| Formula | Space group | Functional | Result |
|---|---|---|---|
| orthorhombic Ca2RhPdP2 | Pmc2_1, no. 26 | r²SCAN | Rh-site V_zz -10.4 ×10²¹ V/m²; EFG asymmetry (Rh) 0.54 |
| trigonal CoIrSb2 | P-3m1, no. 164 | r²SCAN | Co-site V_zz -2.22 ×10²¹ V/m²; EFG asymmetry (Co) 0.18; magnitude of C_Q(Co) 22.6 MHz; Co NQR frequency ν_NQR (highest line) 4.82 MHz; Sb-site V_zz 7.40 ×10²¹ V/m²; EFG asymmetry (Sb) 0.03 |
| monoclinic BaY(BO3)2 | C2/c, no. 15 | r²SCAN | Ba-site V_zz -6.33 ×10²¹ V/m²; EFG asymmetry (Ba) 0.62; magnitude of C_Q(Ba) 36.1 MHz; Ba NQR frequency ν_NQR (highest line) 19.2 MHz; Y-site V_zz -5.69 ×10²¹ V/m²; EFG asymmetry (Y) 0.49 |
| C13H13ClN2O2 | P21 | r2SCAN+rVV10 | Cl-site V_zz 35.1 ×10²¹ V/m²; EFG asymmetry (Cl) 0.10; magnitude of C_Q(Cl) 69.4 MHz; Cl NQR frequency ν_NQR (highest line) 34.8 MHz |
| WNiRhPt | I-4m2 | r²SCAN | Rh-site V_zz -0.49 ×10²¹ V/m²; EFG asymmetry (Rh) 0.00 |
| monoclinic Y6PdSe3S2 | C2/m, no. 12 | r²SCAN | S-site V_zz -0.45 ×10²¹ V/m²; EFG asymmetry (S) 0.78; magnitude of C_Q(S) 0.747 MHz; S NQR frequency ν_NQR (highest line) 0.410 MHz |
| CsGdTeSe | P63mc | r2SCAN+rVV10 | Cs-site V_zz -12.7 ×10²¹ V/m²; EFG asymmetry (Cs) 0.00; magnitude of C_Q(Cs) 1.05 MHz; Cs NQR frequency ν_NQR (highest line) 0.226 MHz; Gd-site V_zz 2.76 ×10²¹ V/m²; EFG asymmetry (Gd) 0.07 |
| C12H10Br2 | C2/c | r2SCAN+rVV10 | Br-site V_zz 72.3 ×10²¹ V/m²; EFG asymmetry (Br) 0.13; magnitude of C_Q(Br) 540 MHz; Br NQR frequency ν_NQR (highest line) 271 MHz |
| monoclinic Sc4HfZr3 | C2/m, no. 12 | r²SCAN | Hf-site V_zz 13.4 ×10²¹ V/m²; EFG asymmetry (Hf) 0.21; magnitude of C_Q(Hf) 1088 MHz; Hf NQR frequency ν_NQR (highest line) 232 MHz |
| hexagonal zirconium disulfide | P6_3/mmc, no. 194 | r2SCAN+rVV10 | Zr-site V_zz -0.43 ×10²¹ V/m²; EFG asymmetry (Zr) 0.00; magnitude of C_Q(Zr) 1.83 MHz; Zr NQR frequency ν_NQR (highest line) 0.549 MHz; S-site V_zz -0.051 ×10²¹ V/m²; EFG asymmetry (S) 0.00 |
| Sr2Au4SnGe3 | P-4m2 | r²SCAN | Sr-site V_zz 1.83 ×10²¹ V/m²; EFG asymmetry (Sr) 0.18; magnitude of C_Q(Sr) 13.5 MHz; Sr NQR frequency ν_NQR (highest line) 2.25 MHz; Sn-site V_zz -12.5 ×10²¹ V/m²; EFG asymmetry (Sn) 0.00 |
| Ca2PdCu4Ga3 | P-4m2 | r²SCAN | Ca-site V_zz 0.56 ×10²¹ V/m²; EFG asymmetry (Ca) 0.08; magnitude of C_Q(Ca) 0.549 MHz; Ca NQR frequency ν_NQR (highest line) 0.118 MHz |
| tetragonal Sc3Ni2Rh | P4/mmm, no. 123 | r²SCAN | Ni-site V_zz 0.20 ×10²¹ V/m²; EFG asymmetry (Ni) 0.00; magnitude of C_Q(Ni) 0.777 MHz; Ni NQR frequency ν_NQR (highest line) 0.389 MHz; Rh-site V_zz 2.35 ×10²¹ V/m²; EFG asymmetry (Rh) 0.00 |
| La3CoGa | C2/m | r²SCAN | Co-site V_zz -11.5 ×10²¹ V/m²; EFG asymmetry (Co) 0.53; magnitude of C_Q(Co) 117 MHz; Co NQR frequency ν_NQR (highest line) 24.4 MHz; Ga-site V_zz -3.90 ×10²¹ V/m²; EFG asymmetry (Ga) 0.65 |
| HfZr3P4 | Pm-3m | r²SCAN | Hf-site V_zz 0.00 ×10²¹ V/m²; Zr-site V_zz -0.22 ×10²¹ V/m²; EFG asymmetry (Zr) 0.00; magnitude of C_Q(Zr) 0.944 MHz; Zr NQR frequency ν_NQR (highest line) 0.283 MHz |
| CaIn2As2 | R-3m | r2SCAN+rVV10 | Ca-site V_zz 0.52 ×10²¹ V/m²; EFG asymmetry (Ca) 0.00; magnitude of C_Q(Ca) 0.510 MHz; Ca NQR frequency ν_NQR (highest line) 0.109 MHz; In-site V_zz -10.5 ×10²¹ V/m²; EFG asymmetry (In) 0.00 |